Calculated properties

Crystal; Space group; Case; Functional; Result
BaZnBiAs; #139; -; r2SCAN+rVV10; "Ba 5d contribution to N(E_F) in states per eV per Ba atom 0.15; Zn 3d contribution to N(E_F) in states per eV per Zn atom 0.001; Bi 6s contribution to N(E_F) in states per eV per Bi atom 0.018; Bi 6p contribution to N(E_F) in states per eV per Bi atom 0.24; As 4s contribution to N(E_F) in states per eV per As atom 0.001; As 4p contribution to N(E_F) in states per eV per As atom 0.017"
LaSnBi; Cmcm; spin-orbit: if heavy; the bands' velocities (r2SCAN, with PBEsol's spin-orbit correction); plasma energy ħω_p (r2SCAN) 3.47 eV
CaYGa4; I-4m2; -; r2SCAN meta-GGA; "real relative permittivity (n² − k²) at 633 nm 4.0; Im(ε) at 633 nm 14"
TiMo2In; #36; -; r2SCAN meta-GGA; calculated energy gap 0.0 eV